Calculated properties

Task: estimate the spin-polarised G0W0@HSE06 (with r²SCAN+U's spin-orbit coupling added) result for SrCu2O3 in Cmmm.
Answer: conduction-band-edge exchange splitting ΔEex (G₀W₀/HSE06 + SOC) 0.00 eV, HSE06+G0W0 band gap with spin-orbit coupling 3.89 eV and E(lowest empty d) − E_CBM (G₀W₀/HSE06 + SOC) 0.00 eV

Task: estimate the spin-polarised G0W0@HSE06 (with r²SCAN+U's spin-orbit coupling added) result for Li4NbO5 in P-1 (start: HSE06).
Answer: conduction-band-edge exchange splitting ΔEex (G₀W₀/HSE06 + SOC) 3.99 eV and E(lowest empty d) − E_CBM (G₀W₀/HSE06 + SOC) 3.98 eV

Q: What does spin-polarised G0W0@HSE06 (with r²SCAN+U's spin-orbit coupling added) give for As₂CuS₆V in P1?
A: The conduction-band-edge exchange splitting ΔEex (G₀W₀/HSE06 + SOC) is 0.00 eV, the HSE06+G0W0 band gap with spin-orbit coupling is 1.71 eV and the E(lowest empty d) − E_CBM (G₀W₀/HSE06 + SOC) is 0.00 eV.